Computed values

BaCaGe (barium calcium germanide) in No. 194 by r²SCAN -> cell volume (Z = 2) 201.2 Å³
MgZr3Ti2 in P4/mmm by WC -> cell volume (6 atoms) 123.6 Å³
β-Ti3Au by RPBE -> cell volume 136.9 Å³, number of formula units Z 2
Mg2Cd2BeTe5 (magnesium cadmium beryllium telluride) in No. 160 by r²SCAN -> cell volume (hexagonal axes, Z = 3) 963.9 Å³
intermetallic Sr8Ca in No. 139 by r²SCAN -> cell volume 991.4 Å³, number of formula units Z 2, volume per atom 55.08 Å³
SnSi4CGe4 in No. 44 by r²SCAN -> cell volume 401.3 Å³, number of formula units Z 2
ordered AlSb0.5As0.5 in No. 123 by r²SCAN -> cell volume 83.97 Å³, number of atoms in the cell 4
intermetallic Mg5Tl in No. 8 by r²SCAN -> cell volume 838.8 Å³, number of formula units Z 6, volume per atom 23.30 Å³
GaAl3N2As2 in No. 35 by GGA-PBEsol -> cell volume 252.8 Å³, number of formula units Z 2
KAgCdSe2 in Cmme by r2SCAN+rVV10 -> cell volume 547.6 Å³, number of formula units Z 4, volume per atom 27.38 Å³
Sb2O3 in P212121 by r²SCAN -> cell volume 693.6 Å³, number of formula units Z 8, volume per atom 17.34 Å³
Sc4GeS2 in R-3m by r²SCAN -> cell volume (hexagonal axes, Z = 3) 423.1 Å³, volume per atom 20.15 Å³
SnVAsO6 in No. 149 by HSE (remark: not the ground state) -> cell volume (Z = 1) 92.61 Å³, volume per atom 10.29 Å³
wurtzite SiC by optB86b-vdW -> cell volume 41.85 Å³, number of formula units Z 2, volume per atom 10.46 Å³
Y3Tl3ZrTe8 (yttrium thallium zirconium telluride) in No. 166 by r²SCAN -> cell volume (hexagonal axes) 1628 Å³, number of atoms in the cell 45, volume per atom 36.18 Å³
RbSnI3 in Pnma by GGA-PBE -> cell volume (20 atoms) 898.6 Å³, volume per atom 44.93 Å³
intermetallic ZrRu4Ga3 in No. 123 by r²SCAN -> cell volume 115.2 Å³, number of formula units Z 1
KUO(PO4) in No. 15 by r2SCAN+U -> cell volume 502.7 Å³, number of atoms in the cell 32
BeAl2GeO6 in Pmn21 by r²SCAN -> cell volume (Z = 2) 172.4 Å³
orthorhombic CsPbBr3 in No. 62 by DFT-LDA -> cell volume 684.2 Å³, number of atoms in the cell 20, volume per atom 34.21 Å³
Cm2SeF4 in No. 166 by r²SCAN -> cell volume (hexagonal axes) 329.1 Å³, number of atoms in the cell 21
rock-salt TlBr in Fm-3m by PW91 -> cell volume (Z = 4) 299.8 Å³
Sr2FeO2F2 in No. 139 by GGA-PBEsol -> cell volume 197.9 Å³, number of formula units Z 2
LaY2P3 (lanthanum yttrium phosphide) in No. 71 by r2SCAN+rVV10 -> cell volume 292.8 Å³, number of atoms in the cell 12